First-principles data

rhombohedral K2AgIrBr6 (R-3) | r²SCAN+rVV10 | conventional cell volume (hexagonal axes): 838.5 Å³ | number of atoms in the cell: 30